First-principles data

orthorhombic Al$_{6}$RuRh$_{5}$ in #65 by SevenNet-l3i5 (machine-learned potential) → unit cell volume (24 atoms) 324.8 Å³, volume per atom 13.53 Å³
orthorhombic Sr$_{3}$BaO$_{3}$ in #46 by HSE06 → unit cell volume (Z = 4) 775.3 Å³
Ta3N5 in Cmcm by r²SCAN → unit cell volume (32 atoms) 409.0 Å³
rhombohedral Mg$_{4}$Ir$_{3}$ in #166 by r²SCAN (remark: doubtful: it relaxed to a cell whose proportions differ from the given one's by over 8%) → unit cell volume (hexagonal axes, Z = 3) 354.0 Å³
rhombohedral Al$_{12}$Pd$_{12}$PtV in #148 by PBE → unit cell volume (hexagonal axes, Z = 3) 1153 Å³
tetragonal NbSrPS$_{2}$ in #123 by PBEsol → unit cell volume 110.8 Å³, number of atoms in the cell 5
rhombohedral YNaTe$_{2}$ in #160 by r²SCAN → unit cell volume (hexagonal axes, 12 atoms) 390.6 Å³
CaPdNiAl5 in Imm2 by PBEsol → unit cell volume 275.7 Å³, number of atoms in the cell 16